Calculated properties

Crystal; Space group; Method; Range-separation parameter [Å⁻¹]
Al2MgGeN4; Pmn2_1, orthorhombic; a fit to the RPA's screening (on r2SCAN's bands); 1.38